Formula, Space group, System, Theory, Result
KHoS2, #166, -, DFT-r2SCAN, hole Fröhlich coupling constant 2.3; dimensionless Fröhlich coupling strength for conduction electrons 2.0
CoIn2SnO6, #146, at a temperature of 300 K, r2SCAN+U, "κL along a 9.7 W/mK; κL,b 9.7 W/mK; LTC along the c-axis 9.8 W/mK"
C12H10Cd2N16, #2, -, r2SCAN+rVV10, occupation n_4d per Cd atom 10; occupied Cd 4d band center relative to the valence band maximum -6.87 eV; occupation n_2p per C atom 2.7; occupied C 2p band center relative to the valence band maximum -5.57 eV; occupation n_2p per N atom 3.3; occupied N 2p band center relative to the valence band maximum -4.42 eV
Li6Ir2O7, #2, -, DFT-r2SCAN, nearest-neighbour Li–O distance 1.91 Å; nearest-neighbour Ir–O distance 1.98 Å